Computed values

DFT (r2SCAN) gives Pd2AgAl [P4/mmm] a cell volume V of 60.24 Å³, a number of formula units Z of 1 and a volume per atom of 15.06 Å³. DFT (PBEsol) gives InSb [P4/mmm] a unit cell volume (Z = 1) of 54.02 Å³ and a volume per atom of 27.01 Å³. PET-OMat-S (machine-learned potential) predicts that ZnAu2Al [P6_3/mmc] has a cell volume V (8 atoms) of 140.8 Å³. hybrid DFT (HSE06) predicts that BaPd2Si [R-3m] has a conventional cell volume (hexagonal axes) of 271.7 Å³ and a number of atoms in the cell of 12. MS-PBEl gives Cu2Bi [P6_3/mmc] a unit cell volume of 105.1 Å³, a number of formula units Z of 2 and a volume per atom of 17.51 Å³. LAK predicts that rock-salt YN [Fm-3m] has a unit cell volume (8 atoms) of 120.3 Å³ and a volume per atom of 15.04 Å³. r2SCAN+rVV10 gives CsLuAgSe3 [Cmcm] a volume of the conventional unit cell of 689.8 Å³ and a number of atoms in the cell of 24. DFT (PBE) gives HfZrMnSi4 [Cmcm] a volume of the conventional unit cell of 446.9 Å³ and a number of atoms in the cell of 28. PBE+U gives CrWMo2O12 [P1] a volume of the conventional unit cell of 220.3 Å³, a number of formula units Z of 1 and a volume per atom of 13.77 Å³. DFT (r2SCAN) predicts that GaSb [Cmc2_1] has a conventional cell volume of 230.5 Å³ and a number of formula units Z of 4. hybrid DFT (HSE06) predicts that SrAuCuGe2 [I-4m2] has a volume of the conventional unit cell (Z = 2) of 201.3 Å³. DFT (r2SCAN) gives Sr4SiGeO8 [Pc] a conventional cell volume of 406.7 Å³, a number of atoms in the cell of 28 and a volume per atom of 14.53 Å³. DFT (r2SCAN) gives WAl2 [P6422] a conventional cell volume (Z = 3) of 136.6 Å³ and a volume per atom of 15.17 Å³. r2SCAN+rVV10 predicts that Ca2BrCl3 [C2/m] has a unit cell volume of 677.5 Å³ and a number of formula units Z of 4. PET-MAD-S 1.6+D3(BJ) (machine-learned potential) predicts that HfSn4SSe9 [Cm] has a cell volume of 771.8 Å³ and a number of formula units Z of 2. DFT (r2SCAN) gives Ba2Pt4Sn3Ge [P-4m2] a unit cell volume of 235.4 Å³, a number of atoms in the cell of 10 and a volume per atom of 23.54 Å³. DFT (r2SCAN) gives SrTmSi4N7 [P6_3mc] a cell volume V (Z = 2) of 302.4 Å³. r2SCAN+rVV10 predicts that InAlSn3N4 [P3m1] has a volume of the conventional unit cell of 144.3 Å³ and a number of atoms in the cell of 9. DFT (r2SCAN) predicts that InPO4·2H2O [P2_1/c] has a conventional cell volume of 494.4 Å³, a number of atoms in the cell of 48 and a volume per atom of 10.30 Å³. DFT (r2SCAN) predicts that Y2Rh3GaSi4 [P-4m2] has a volume of the conventional unit cell (10 atoms) of 166.8 Å³. DFT (r2SCAN) predicts that Th2AuSi3 [P-6m2] has a volume of the conventional unit cell of 127.8 Å³ and a number of formula units Z of 1. DFT (PBEsol) gives Ru4CoNi5 [P2/m] a unit cell volume (10 atoms) of 118.5 Å³. DFT (PBEsol) predicts that Cd4Se3S [Cm] has a conventional cell volume of 444.6 Å³ and a number of formula units Z of 2. DFT (r2SCAN) gives Ba3P2F4 [P2/c] a volume of the unit cell of 842.8 Å³ and a number of atoms in the cell of 36.